{"compound": "Cu₂La₃Zn₇", "space_group": "R-3m", "method": "DFT (r2SCAN)", "La 5d orbital occupancy per atom": 2.9, "mean energy of the filled lanthanum 5d states measured from the Fermi level [eV]": -1.89, "La 4f orbital occupancy per atom": 0.2, "mean energy of the filled lanthanum 4f states measured from the Fermi level [eV]": -1.26, "Cu 3d orbital occupancy per atom": 9.8, "mean energy of the filled copper 3d states measured from the Fermi level [eV]": -3.10}
{"compound": "H₄K₂N₂O₂Si", "space_group": "P2₁/c", "method": "DFT (r2SCAN)", "N 2p orbital occupancy per atom": 4.5, "barycentre of the filled part of the N 2p band referenced to the valence band edge Ev [eV]": -3.74, "H 1s orbital occupancy per atom": 0.4, "barycentre of the filled part of the H 1s band referenced to the valence band edge Ev [eV]": -6.15}
{"compound": "ZnCoF4", "space_group": "C2/c", "method": "r2SCAN+U", "Zn 3d orbital occupancy per atom": 10, "barycentre of the filled part of the Zn 3d band referenced to the valence band edge Ev [eV]": -3.72, "Co 3d orbital occupancy per atom": 7.1, "barycentre of the filled part of the Co 3d band referenced to the valence band edge Ev [eV]": -2.01, "F 2p orbital occupancy per atom": 5.8, "barycentre of the filled part of the F 2p band referenced to the valence band edge Ev [eV]": -3.54}
{"compound": "MoNiP₃W", "space_group": "C2/m", "method": "DFT (r2SCAN)", "P 3p orbital occupancy per atom": 3.5, "mean energy of the filled phosphorus 3p states measured from the Fermi level [eV]": -4.72}
{"compound": "Ga₄IrMg", "space_group": "C2/m", "method": "DFT (r2SCAN)", "Ir 5d orbital occupancy per atom": 8.1, "mean energy of the filled iridium 5d states measured from the Fermi level [eV]": -3.33, "Ga 4s orbital occupancy per atom": 1.1, "mean energy of the filled gallium 4s states measured from the Fermi level [eV]": -6.85, "Ga 4p orbital occupancy per atom": 2.2, "mean energy of the filled gallium 4p states measured from the Fermi level [eV]": -4.15}
{"compound": "Fr₂In₃", "space_group": "I4/mmm", "method": "DFT (r2SCAN)", "In 5s orbital occupancy per atom": 1.2, "mean energy of the filled indium 5s states measured from the Fermi level [eV]": -5.18, "In 5p orbital occupancy per atom": 2.2, "mean energy of the filled indium 5p states measured from the Fermi level [eV]": -2.24}
{"compound": "Ba₂GeIn₃", "space_group": "Cm", "method": "DFT (r2SCAN)", "Ge 4s orbital occupancy per atom": 1.6, "mean energy of the filled germanium 4s states measured from the Fermi level [eV]": -8.05, "Ge 4p orbital occupancy per atom": 3.2, "mean energy of the filled germanium 4p states measured from the Fermi level [eV]": -2.07}
{"compound": "SSc₂Se₂", "space_group": "C2/m", "method": "DFT (r2SCAN)", "Sc 3d orbital occupancy per atom": 1.6, "Se 4p orbital occupancy per atom": 4.8, "barycentre of the filled part of the Se 4p band referenced to the valence band edge Ev [eV]": -2.38, "S 3p orbital occupancy per atom": 4.8, "barycentre of the filled part of the S 3p band referenced to the valence band edge Ev [eV]": -2.07}
{"compound": "AlB₂O₆Sc", "space_group": "R-3", "method": "DFT (r2SCAN)", "O 2p orbital occupancy per atom": 5.0, "barycentre of the filled part of the O 2p band referenced to the valence band edge Ev [eV]": -2.82}
{"compound": "GaInLa₂Pd₄", "space_group": "P-3m1", "method": "DFT (r2SCAN)", "In 5s orbital occupancy per atom": 1.2, "mean energy of the filled indium 5s states measured from the Fermi level [eV]": -6.12, "In 5p orbital occupancy per atom": 2.0, "mean energy of the filled indium 5p states measured from the Fermi level [eV]": -2.72, "Ga 4s orbital occupancy per atom": 1.2, "mean energy of the filled gallium 4s states measured from the Fermi level [eV]": -6.60}
{"compound": "Ge₄Ta₃Ti₃", "space_group": "Amm2", "method": "DFT (r2SCAN)", "Ge 4p orbital occupancy per atom": 3.0, "mean energy of the filled germanium 4p states measured from the Fermi level [eV]": -3.89}
{"compound": "InTiZr₂", "space_group": "C2/m", "method": "DFT (r2SCAN)", "In 5p orbital occupancy per atom": 2.5, "mean energy of the filled indium 5p states measured from the Fermi level [eV]": -2.21}